formula; space group; system; method; paramagnetic DFT+DMFT gap [eV]; largest dynamically screened local magnetic moment along a single axis in the paramagnetic phase (DMFT) [μ_B]; largest instantaneous local magnetic moment along one axis from DMFT [μ_B]
Mo2O2BrCl5; Cm; double counting: following, bands: pbesol, kelvin: 600; PBEsol+DMFT at 600 K, paramagnetic; 0.3; 0.89; 1.74
CrVWO6; P-421m; double counting: following, kelvin: 600; PBEsol+DMFT at 600 K, paramagnetic; 1.2; 2.90; 3.05